crystal & space group & method & remark & result \\
\hline
L10 NiPd & - & optB88-vdW & - & volume of the conventional unit cell 26.38 Å³; number of formula units Z 1 \\
Pt2Sn & I4/mmm & rev-vdW-DF2 & - & volume of the conventional unit cell 116.7 Å³; number of formula units Z 2 \\
Y$_2$FeN$_3$ & Immm, #71 & r²SCAN & - & volume of the conventional unit cell (Z = 2) 151.6 Å³; volume per atom 12.63 Å³ \\
chalcopyrite-type LiPN$_2$ & - & r²SCAN+rVV10 & - & volume of the conventional unit cell 147.5 Å³; number of formula units Z 4 \\
In$_4$GaP$_4$Bi & Imm2, #44 & SOGGA & - & volume of the conventional unit cell 522.0 Å³; number of formula units Z 2 \\
RbScF$_2$Cl$_2$ & P4/mmm, #123 & r²SCAN & - & volume of the conventional unit cell 139.4 Å³; number of formula units Z 1; volume per atom 23.23 Å³ \\
Sc3AgS & Pnma & r²SCAN & - & volume of the conventional unit cell 410.8 Å³; number of formula units Z 4; volume per atom 20.54 Å³ \\
LaTc2Si2 & I4/mmm & r²SCAN & - & volume of the conventional unit cell 184.5 Å³; number of atoms in the cell 10 \\
KSrNi$_2$Ti$_8$N$_{12}$ & C2/m, #12 & r²SCAN & - & volume of the conventional unit cell (48 atoms) 532.8 Å³; volume per atom 11.10 Å³ \\
WMo$_2$Si$_6$ & C222, #21 & MACE-MPA-0 (machine-learned potential) & - & volume of the conventional unit cell (18 atoms) 241.9 Å³ \\
Cs$_2$Re$_2$S$_5$ & R$\bar{3}$c, #167 & r²SCAN+rVV10 & - & volume of the conventional unit cell (hexagonal axes) 4646 Å³; number of atoms in the cell 162 \\
Zr$_2$NiP$_2$ & P6$_3$/mmc, #194 & r²SCAN & - & volume of the conventional unit cell (Z = 2) 160.5 Å³ \\
LaZn$_3$Al & I4mm, #107 & HSE06 & - & volume of the conventional unit cell 202.1 Å³; number of formula units Z 2 \\
Lu$_2$Hf$_2$O$_7$ pyrochlore & - & r²SCAN & - & volume of the conventional unit cell 1113 Å³; number of formula units Z 8 \\
ZrCuGe2 & P4/nmm & r²SCAN+D3(BJ)+SOC & - & volume of the conventional unit cell (Z = 2) 129.6 Å³; volume per atom 16.20 Å³ \\
CdPb$_4$Se$_5$ & I4/mmm, #139 & HSE06 & - & volume of the conventional unit cell (20 atoms) 567.8 Å³ \\
LiSe & P63/mmc & r²SCAN+D4 & - & volume of the conventional unit cell (4 atoms) 76.64 Å³ \\
NiAu$_3$ & P4/mmm, #123 & r²SCAN & - & volume of the conventional unit cell 62.88 Å³; number of atoms in the cell 4; volume per atom 15.72 Å³ \\
Sc$_2$C & P$\bar{3}$m1, #164 & r²SCAN & - & volume of the conventional unit cell 54.13 Å³; number of formula units Z 1; volume per atom 18.04 Å³ \\
NbCu3Po4 & P-43m & r²SCANh & - & volume of the conventional unit cell 227.7 Å³; number of formula units Z 1 \\
Si2N2O & Cmc21 & PET-MAD-S 1.6 (machine-learned potential) & - & volume of the conventional unit cell (20 atoms) 238.1 Å³ \\
FeMoGe$_2$ & P2$_1$, #4 & PET-OMat-S (machine-learned potential) & - & volume of the conventional unit cell 115.6 Å³; number of formula units Z 2 \\
MoPt4 & I4/m & r²SCAN & - & volume of the conventional unit cell (10 atoms) 151.9 Å³; volume per atom 15.19 Å³ \\
LaCuSn & P6$_3$mc, #186 & HSE06 & doubtful & volume of the conventional unit cell 151.2 Å³; number of formula units Z 2; volume per atom 25.20 Å³ \\
Pd5GaAs & P4/mmm & r²SCAN & - & volume of the conventional unit cell (7 atoms) 107.9 Å³; volume per atom 15.41 Å³ \\
C4H8N3O4As & P1 & HSE06+D3 & - & volume of the conventional unit cell 196.3 Å³; number of atoms in the cell 20 \\
NbW & Pm$\bar{3}$m, #221 & PET-OMAD-S (machine-learned potential) & - & volume of the conventional unit cell (2 atoms) 33.06 Å³; volume per atom 16.53 Å³ \\
alpha-ThC$_2$ & - & r²SCAN+rVV10 & - & volume of the conventional unit cell (Z = 4) 186.1 Å³ \\
Hf$_3$Zr$_3$GaSb$_2$ & P$\bar{6}$2m, #189 & vdW-DF2 & - & volume of the conventional unit cell (9 atoms) 207.6 Å³ \\
Zr2Al3C4 & P63/mmc & r²SCAN & - & volume of the conventional unit cell (18 atoms) 215.6 Å³ \\
beta-V2O5 & P21/m & CHGNet 0.3.0+D3(BJ) (machine-learned potential) & doubtful: it relaxed to a cell whose proportions differ from the given one's by over 8% & volume of the conventional unit cell (14 atoms) 157.3 Å³ \\
Ti$_3$VSi$_2$Ge$_2$ & Pmmm, #47 & r²SCAN & - & volume of the conventional unit cell 118.5 Å³; number of atoms in the cell 8 \\